Calculated properties

crystal  symmetry  case  theory  remark  result  observed
amorphous C44Si36H20 at 2.317 g/cm³  -  -  r2SCAN+rVV10  a learned potential made the glass; this method failed its lab check; its conductivities tend to be low  Allen-Feldman thermal conductivity (100 K) 0.407 W/(m K); Allen-Feldman thermal conductivity (150 K) 0.632 W/(m K); Allen-Feldman thermal conductivity (200 K) 0.794 W/(m K); Allen-Feldman thermal conductivity (250 K) 0.907 W/(m K); Allen-Feldman thermal conductivity (400 K) 1.09 W/(m K); Allen-Feldman thermal conductivity (500 K) 1.14 W/(m K)  -
Hf2Nb2Pd  I4/mmm  -  r²SCAN  -  mean Bader basin volume (Hf) 16.1 Å³; mean Bader basin volume (Nb) 19.3 Å³; mean Bader basin volume (Pd) 22.6 Å³  -
Cu37Ga9Si6  R3m  -  r²SCAN  -  formation energy -0.07 eV per atom  -
BaNdInO4  P21/c  -  r²SCAN  4f levels left out  calculated least direct gap 3.39 eV  -
Zr3Pd12In  P4/mmm  neutral Zr vacancy (site 1 of 2), 32-atom cell  GGA-PBEsol  -  density of states within about 0.4 eV of the Fermi level 0.595 states/eV per atom  -
ordered Mg0.75Zn0.25Se  P-43m  Zn_Se  r2SCAN+rVV10 with HSE06 band edges  further charges may be stable  zero phonon line (hole capture at charge +1) 1.88 eV; relaxation energy (hole capture at charge +1) 0.91 eV; emission peak if radiative (hole capture at charge +1) 0.97 eV; emission width at 300 K (hole capture at charge +1) 0.52 eV  -
TbCuS2  P21/c  -  r2SCAN shifted to the HSE06 gap  -  refractive index at 589 nm (along a) 2.99; refractive index at 589 nm (along b) 3.14; refractive index at 589 nm (perpendicular to the ab plane) 3.16  -
orthorhombic CsPbBr3  Pnma  -  LDA, Reuss's bound, as under hydrostatic pressure  it relaxed far from the starting structure  bulk modulus 17 GPa  bulk modulus = 15.5 GPa
Sc3AuSi3  C2/m  -  r²SCAN  -  absorption of a small sphere in water (400 to 700 nm) 14 μm²/μm³; absorption of a small sphere in water (700 to 1350 nm) 6.8 μm²/μm³  -
C10H17Cl3CuN4O  P-1  -  r2SCAN+rVV10  -  calculated band gap 1.44 eV  -
Al2VO5  Cmcm  -  r2SCAN+U+rVV10  the magnetic order is undecided  net magnetic moment 0.12 μB per atom  -
KLaI4  P2/m  -  r2SCAN+rVV10  -  hole density of states mass 1.7 m_e; effective density of valence states at 300 K 5.8e+19 per cm³; distance to the next valence band 0.13 eV  -
KBrO4  Pnma  -  HSE  -  electronic permittivity 2.21; lowest optical vibration at Γ 21 cm⁻¹; highest vibration at Γ, with the longitudinal shift 974 cm⁻¹  -
La2NiO4  I4/mmm  [100], [001] shear strain component = +1.8%  BEEF-vdW  not the ground state  net magnetic moment 0.18 μB per atom  -
Zn2GaPN4  I-4  -  r²SCAN  -  formation energy -0.59 eV per atom  -
EuC2O2N2  R3c  -  r²SCAN  -  electrons per atom (filled shells, Eu 5d) 0.8; band centre from the valence band top (filled shells, Eu 5d) -6.53 eV; electrons per atom (filled shells, Eu 4f) 6.9; band centre from the valence band top (filled shells, Eu 4f) -0.12 eV; electrons per atom (filled shells, C 2p) 1.3; band centre from the valence band top (filled shells, C 2p) -8.78 eV  -
CuScSnTe2Se  Cmcm  -  r²SCAN  -  mean Bader charge (Cu) 0.23 e; mean Bader charge (Sc) 1.70 e; mean Bader charge (Sn) 0.90 e; mean Bader charge (Te) -0.89 e; mean Bader charge (Se) -1.05 e  -
CdBeS2  Pmc21  -  r²SCAN  -  bulk modulus 75 GPa  -
C6H6Cl2FeN2S2  C2/c  -  r2SCAN+rVV10  -  net magnetic moment 0.00 μB per atom  -
BeCdSi2As4  I-4  -  ensemble Monte Carlo (on r2SCAN's valleys corrected by HSE06)  -  maximum drift velocity of electrons 0.702 10⁷ cm/s; field at which electrons reach 90% of their maximum velocity 41 kV/cm; electron mobility along the field by Monte Carlo 360 cm²/(V s); mean energy of electrons at 100 kV/cm 0.154 eV; mean velocity of electrons over their first 50 nm at 100 kV/cm 0.80 10⁷ cm/s; drift velocity of electrons at 100 kV/cm 0.69 10⁷ cm/s  -
Y3SeBr4Cl3  P3m1  -  r2SCAN+rVV10  -  electron density of states mass 2.4 m_e; effective density of conduction states at 300 K 9.5e+19 per cm³; distance to the next conduction band 0.00 eV; hole mass 6.0 m_e; hole density of states mass 7.9 m_e; effective density of valence states at 300 K 5.6e+20 per cm³  -
tetragonal Na3SbS4  -  -  r²SCAN  signs depend on the cell's orientation  electrons' part of the Pockels coefficient (r63) 3.06 pm/V; electrons' part of the Pockels coefficient (r41) 3.10 pm/V  -
TaNb2N3  Cm  -  HISS  -  density of states within about 0.2 eV of the Fermi level 0.023 states/eV per atom  -
Cr6AlGe  Pm-3  -  r²SCAN  The state that began with all its spins parallel has lost its moments, and lies 96 meV per spin above this order in r2SCAN, which is far less than parallel spins do in the model. So its spins don't follow the model, and none of these values can be relied on  mean field temperature 1880 K; Curie Weiss temperature -4030 K; magnon bandwidth 530 meV  -